First-principles data

When Fe2IrAl in F-43m is calculated with DFT-r2SCAN, the unscreened Drude plasma energy is 5.34 eV, the lowest-energy plasmon is 20.41 eV, the localized surface plasmon resonance quality factor −ε1/ε2 at 633 nm is 0.08, the solar absorptance αs (opaque) is 42 %, the visible transmittance T_vis at a film thickness of 10 nm is 20 % and the mean imaginary part of the interband dielectric function from 800 to 2500 nm is 20.
We ran DFT-r2SCAN on Ba2Pt3AuZn4 in No. 115 and found that its unscreened Drude plasma energy is 3.99 eV, its lowest unscreened intraband plasma energy over electric-field directions is 2.85 eV, its lowest-energy plasmon is 10.73 eV, its localized surface plasmon resonance quality factor −ε1/ε2 at 633 nm is 0.53, its solar absorptance αs (opaque) is 39 % and its visible transmittance T_vis at a film thickness of 10 nm is 33 %.